Computed values

When a random alloy of W3.75V1.25Si3 [I4/mcm] is calculated with r2SCAN, the E_form is -0.31 eV/atom. When Al3NbO6 [R-3] is calculated with r2SCAN, the E_form is -3.05 eV/atom. We ran r2SCAN on monoclinic BaPt2SnSb [P21/m] and found that its E_form is -0.90 eV/atom. When monoclinic Mg2HgSe3 [Cc] is calculated with r2SCAN, the E_form is -1.06 eV/atom. When rhombohedral Tl2BaO2 [R-3m] is calculated with r2SCAN+rVV10, the E_form is -1.55 eV/atom. When LiLaTl2 [Fm-3m] is calculated with r2SCAN, the E_form is -0.44 eV/atom. When orthorhombic HfZr2ScGa4Sb4 [Imm2] is calculated with PBEsol, the E_form is -0.48 eV/atom. We ran PBEsol on tetragonal Sc2Hf2Pd9Pt3 [I4/mmm] and found that its E_form is -0.97 eV/atom. When cubic Fe2MnGa [Fm-3m] is calculated with MACE-MPA-0 (a learned potential that was trained on PBE), at its own relaxed structure and not DFT's (remark: in space group I4/mmm), the E_form is -0.06 eV/atom. We ran PBEsol on löllingite-type RuAs2 and found that its E_form is -0.42 eV/atom. Measurements on SrC2 (I4/mmm) find a formation enthalpy of -84.5 kJ/mol (tetragonal, 298 K). When tetragonal SrC2 [I4/mmm] is calculated with PET-MAD (a learned potential that was trained on r2SCAN), at its own relaxed structure and not DFT's, the E_form is -0.14 eV/atom. When monoclinic Al7GaP3As4Sb [Pm] is calculated with LAK (remark: doubtful: it includes the strain energy of another functional's geometry), the E_form is -0.55 eV/atom. We ran SOGGA11 on orthorhombic ZnSnSeTe [Amm2] (remark: doubtful: it includes the strain energy of another functional's geometry) and found that its E_form is -0.15 eV/atom. We ran r2SCAN+D3(BJ) on orthorhombic Sc2OS2 [Cmc21] and found that its E_form is -2.76 eV/atom. We ran r2SCAN+rVV10 on Li2BaGeTe3S [Cm] and found that its E_form is -1.11 eV/atom. When ZrGeO4 [Cmmm] is calculated with PBEsol, the E_form is -2.56 eV/atom. We ran r2SCAN on orthorhombic NpV2PoO8 [Imm2] and found that its E_form is -2.45 eV/atom. We ran r2SCAN on cubic Na6ZnCl8 [Fm-3m] and found that its E_form is -1.95 eV/atom. We ran r2SCAN+rVV10 on monoclinic SrPtAuBi2 [P21/m] and found that its E_form is -0.53 eV/atom. When tetragonal Mn3Si4 [I4/mmm] is calculated with HSE06, the E_form is 0.33 eV/atom. We ran r2SCAN on Ca3Ni2Pd6Pt [R-3m] and found that its E_form is -0.52 eV/atom. When trigonal Ra3PoSe2 [P-3m1] is calculated with r2SCAN+rVV10, the E_form is -2.07 eV/atom. When rhombohedral RuCo3Ni [R3m] is calculated with PET-OMat-S (machine-learned potential), the E_form is 0.12 eV/atom. We ran r2SCAN on tetragonal V2Sn [I4/mmm] and found that its E_form is -0.17 eV/atom. We ran r2SCAN on monoclinic RbTlSr2TiNb2O10 [Cc] and found that its E_form is -2.92 eV/atom. We ran HSE06 on rhombohedral Y2CrN [R-3m] and found that its E_form is -0.68 eV/atom. When trigonal K2BaO2 [P-3m1] is calculated with PBEsol, the E_form is -1.63 eV/atom. We ran r2SCAN+rVV10 on trigonal CsBaBiCl6 [P-31c] and found that its E_form is -2.04 eV/atom. When NbZn12 [I4/mmm] is calculated with r2SCAN, the E_form is -0.03 eV/atom. We ran WC on Li2TlAsI6 [R-3] and found that its E_form is -0.86 eV/atom. When cubic BaCaRuBO6 [F-43m] is calculated with SevenNet-l3i5 (machine-learned potential) (remark: not the ground state), the E_form is -1.58 eV/atom. When rhombohedral SnRhF6 [R-3] is calculated with SevenNet-l3i5 (machine-learned potential), the E_form is -1.98 eV/atom.